DFT results

YMgAuZn in F$\bar{4}$3m
functional: r²SCAN
average volume per atom: 20 Å³ per atom

BaThFe$_6$Ir$_2$Sb$_{24}$ in R$\bar{3}$
functional: r²SCAN
enthalpy of formation: -0.2 eV/atom